Computed values

Compound; Space group; System; Method; Remark; Result; measured
Fe3Co2; P4/mmm; -; r2SCAN meta-GGA; -; "convex hull distance ΔE_hull 4 meV per atom; E_coh 4.88 eV per atom; Fermi-level density of states 0.34 per eV per atom; γ_bare 4.05 mJ/(mol K²); crystal density 8.26 g/cm^3"; -
amorphous Co-P-B alloy (18 at.% P and 12 at.% B, balance Co); -; -; r2SCAN meta-GGA; a learned potential made the glass; "S_vib(300 K) 3.01 k_B per atom; ZPVE 48.0 meV per atom"; -
NiCuGa; Cm; -; r2SCAN meta-GGA; -; "convex hull distance ΔE_hull 43 meV per atom; E_coh 4.02 eV per atom; Fermi-level density of states 0.41 per eV per atom; γ_bare 2.94 mJ/(mol K²); crystal density 8.98 g/cm^3"; -
Hf6FeGa2; P-62m; at 8 GPa; PBEsol+DMFT; -; coefficient of the T-linear term in the electronic heat capacity 23.877 mJ/(mol K²); -
marcasite-type ruthenium diarsenide (RuAs2); -; -; r²SCAN, harmonic, at constant volume; -; harmonic heat capacity C_V at 298 K (r2SCAN) 68.4 J/(mol K); -
Sr2GaAl7; P-4m2; -; r2SCAN meta-GGA; -; "convex hull distance ΔE_hull 23 meV per atom; E_coh 3.44 eV per atom; Fermi-level density of states 0.22 per eV per atom; γ_bare 5.1 mJ/(mol K²); crystal density 3.26 g/cm^3"; -
Sc2O2Te; P63/mmc; -; r2SCAN meta-GGA; -; "convex hull distance ΔE_hull 102 meV per atom; E_coh 6.15 eV per atom; Fermi-level density of states 0.017 per eV per atom; γ_bare 0.20 mJ/(mol K²); crystal density 5.22 g/cm^3; formation energy with SOC -2.947 eV per atom"; -
PdCu2; I4/mmm; -; r2SCAN meta-GGA; -; "convex hull distance ΔE_hull 14 meV per atom; E_coh 4.06 eV per atom; Fermi-level density of states 0.26 per eV per atom; γ_bare 1.83 mJ/(mol K²); crystal density 10.24 g/cm^3"; -
NbPt2; Immm; +2% uniaxial strain along [010]; PBEsol+DMFT; -; coefficient of the T-linear term in the electronic heat capacity 4.101 mJ/(mol K²); -
Ta2RhTe6; C2/m; -; r²SCAN+rVV10; -; "convex hull distance ΔE_hull 66 meV per atom; E_coh 4.56 eV per atom; Fermi-level density of states 0.43 per eV per atom; γ_bare 9.18 mJ/(mol K²); crystal density 8.58 g/cm^3; formation energy with SOC -0.393 eV per atom"; -
NiAu2Zn2(0 0 1) surface; C2/m; 10.6 Å film; PBEsol+DMFT; -; coefficient of the T-linear term in the electronic heat capacity 6.990 mJ/(mol K²); -
MgCdSe2; R3m; -; r²SCAN+rVV10; -; "lattice vibrational entropy at 50 K 25.2 J/(mol K); lattice vibrational entropy at 100 K 60.4 J/(mol K); lattice vibrational entropy at 200 K 114.0 J/(mol K); lattice vibrational entropy at 298 K 150.4 J/(mol K); lattice vibrational entropy at 600 K 218.0 J/(mol K); lattice vibrational entropy at 1000 K 268.4 J/(mol K)"; -
Hf3O; R-3c; -; r2SCAN meta-GGA; -; "convex hull distance ΔE_hull 6 meV per atom; E_coh 6.94 eV per atom; Fermi-level density of states 0.25 per eV per atom; γ_bare 2.36 mJ/(mol K²); crystal density 13.36 g/cm^3; formation energy with SOC -1.457 eV per atom"; -
TiAuIn2; P4/mmm; -; PBEsol+DMFT; -; coefficient of the T-linear term in the electronic heat capacity 6.396 mJ/(mol K²); -
Ca3Pt3Ga8; Immm; -; r2SCAN meta-GGA; -; "convex hull distance ΔE_hull 58 meV per atom; E_coh 4.01 eV per atom; Fermi-level density of states 0.31 per eV per atom; γ_bare 10.1 mJ/(mol K²); crystal density 8.02 g/cm^3; formation energy with SOC -0.706 eV per atom"; -
TiCoNiAl; Pmmm; -; PBEsol+DMFT; -; coefficient of the T-linear term in the electronic heat capacity 9.756 mJ/(mol K²); -
rhombohedral BaTiO3; R3m; at 15 GPa; DFT (PBEsol); -; "CTE perpendicular to c at 300 K 7.551 ×10⁻⁶ K⁻¹; c-axis coefficient of thermal expansion (CTE) at 300 K 7.588 ×10⁻⁶ K⁻¹; constant-pressure heat capacity at 300 K 99.60 J/(mol K); standard entropy at 298.15 K 97.85 J/(mol K)"; "BaTiO3 (P4mm) at ambient pressure: linear thermal expansion coefficient 6.4 10⁻⁶/K (along c); BaTiO3 (tetragonal, P4mm) at ambient pressure: linear thermal expansion coefficient 15.7 10⁻⁶/K (single crystal, in the basal plane, 293 K), heat capacity 102 J/(mol K), standard entropy 108 J/(mol K)"
Hf4AlGeC2; P-6m2; -; r2SCAN meta-GGA; -; "convex hull distance ΔE_hull 55 meV per atom; E_coh 6.85 eV per atom; Fermi-level density of states 0.35 per eV per atom; γ_bare 6.56 mJ/(mol K²); crystal density 10.75 g/cm^3; formation energy with SOC -0.831 eV per atom"; -
LaIrF7; P21/c; -; r2SCAN meta-GGA; -; "lattice vibrational entropy at 50 K 26.1 J/(mol K); lattice vibrational entropy at 100 K 79.2 J/(mol K); lattice vibrational entropy at 200 K 173.7 J/(mol K); lattice vibrational entropy at 298 K 243.9 J/(mol K); lattice vibrational entropy at 600 K 386.1 J/(mol K); lattice vibrational entropy at 1000 K 497.7 J/(mol K)"; -
Sr2Ag4ZnIn3; P-4m2; -; r2SCAN meta-GGA; -; "convex hull distance ΔE_hull 68 meV per atom; E_coh 2.66 eV per atom; Fermi-level density of states 0.56 per eV per atom; γ_bare 13.1 mJ/(mol K²); crystal density 6.85 g/cm^3"; -
Pb3TiO5; P21; -; r2SCAN meta-GGA; -; "isochoric molar heat capacity at 50 K 63.9 J/(mol K); isochoric molar heat capacity at 100 K 110.7 J/(mol K); isochoric molar heat capacity at 200 K 162.9 J/(mol K); isochoric molar heat capacity at 298 K 187.2 J/(mol K); isochoric molar heat capacity at 600 K 212.4 J/(mol K); isochoric molar heat capacity at 1000 K 219.6 J/(mol K)"; -
Hf2AlGe4; P-4m2; -; r2SCAN meta-GGA; -; "convex hull distance ΔE_hull 87 meV per atom; E_coh 4.90 eV per atom; Fermi-level density of states 0.27 per eV per atom; γ_bare 4.41 mJ/(mol K²); crystal density 8.60 g/cm^3; formation energy with SOC -0.355 eV per atom"; -
CmCH; C2/m; -; r2SCAN meta-GGA; -; "convex hull distance ΔE_hull 0.0 meV per atom; E_coh 5.04 eV per atom; Fermi-level density of states 0.24 per eV per atom; γ_bare 0.67 ×10⁻⁴ k_B/K per atom; crystal density 10.39 g/cm^3; total magnetic moment 0.00 μB per formula unit"; -
Zr3PtNiCuAl3; P-6; -; PBEsol+DMFT; -; coefficient of the T-linear term in the electronic heat capacity 8.856 mJ/(mol K²); -
Ti2Ag; I4/mmm; -; PBEsol+DMFT; -; coefficient of the T-linear term in the electronic heat capacity 5.004 mJ/(mol K²); -
Ca7Ge3N2; Cmmm; -; r2SCAN meta-GGA; -; "convex hull distance ΔE_hull 0.0 meV per atom; E_coh 3.84 eV per atom; Fermi-level density of states 0.16 per eV per atom; γ_bare 4.4 mJ/(mol K²); crystal density 3.28 g/cm^3"; -
SrVO3; I4/mcm; -; r²SCAN+U; -; "isochoric molar heat capacity at 50 K 15.0 J/(mol K); isochoric molar heat capacity at 100 K 43.5 J/(mol K); isochoric molar heat capacity at 200 K 81.5 J/(mol K); isochoric molar heat capacity at 298 K 100.0 J/(mol K); isochoric molar heat capacity at 600 K 117.5 J/(mol K); isochoric molar heat capacity at 1000 K 122.0 J/(mol K)"; -
MoNbAs3; C2/m; -2.4% biaxial strain in the (100) plane; PBEsol+DMFT; -; coefficient of the T-linear term in the electronic heat capacity 6.605 mJ/(mol K²); -
PdAuSn2; P-3m1; -; r2SCAN meta-GGA; -; "convex hull distance ΔE_hull 0.0 meV per atom; E_coh 3.84 eV per atom; Fermi-level density of states 0.32 per eV per atom; γ_bare 3.04 mJ/(mol K²); crystal density 10.54 g/cm^3; formation energy with SOC -0.331 eV per atom"; -
Ca2Mg3Au2Ga; Cm; -; r2SCAN meta-GGA; -; "convex hull distance ΔE_hull 52 meV per atom; E_coh 2.93 eV per atom; Fermi-level density of states 0.47 per eV per atom; γ_bare 8.96 mJ/(mol K²); crystal density 5.64 g/cm^3; formation energy with SOC -0.571 eV per atom"; -
Nb3C2P; P63/mmc; -; r2SCAN meta-GGA; -; "convex hull distance ΔE_hull 55 meV per atom; E_coh 7.08 eV per atom; Fermi-level density of states 0.50 per eV per atom; γ_bare 7.02 mJ/(mol K²); crystal density 7.24 g/cm^3"; -
AgMnTe2; R-3m; -; r2SCAN meta-GGA; -; "convex hull distance ΔE_hull 41 meV per atom; E_coh 2.96 eV per atom; Fermi-level density of states 0.27 per eV per atom; γ_bare 2.60 mJ/(mol K²); crystal density 7.05 g/cm^3; formation energy with SOC -0.296 eV per atom"; -